r2SCAN predicts that AgS3O10 [C2/c] has a unit cell volume of 804.2 Å³ and a number of atoms in the cell of 56.
LDA gives monoclinic Pb4SSe2Te [Pm, No. 6] a cell volume of 225.4 Å³ and a number of atoms in the cell of 8.
PBEsol gives HfSi2N4 [R3m] a volume of the unit cell (hexagonal axes, Z = 6) of 426.7 Å³.
PBEsol gives trigonal Fe5Si [P-3m1, No. 164] a unit cell volume of 64.23 Å³ and a number of atoms in the cell of 6.
r2SCAN+U+rVV10 gives orthorhombic NiPt(NH3)4(C2O4)2·4H2O [I222, No. 23] a volume of the unit cell of 751.8 Å³, a number of atoms in the cell of 84 and a volume per atom of 8.950 Å³.
MACE-MPA-0 (machine-learned potential) predicts that tetragonal Gd3NiAg2 [P4/mmm, No. 123] has a unit cell volume (6 atoms) of 139.6 Å³.
PBE0 predicts that orthorhombic BaSrZnP2 [Cmc2_1, No. 36] has a unit cell volume (20 atoms) of 537.8 Å³ and a volume per atom of 26.89 Å³.
r2SCAN gives BiSbSe3 [P21/m] a conventional cell volume of 307.0 Å³ and a number of formula units Z of 2.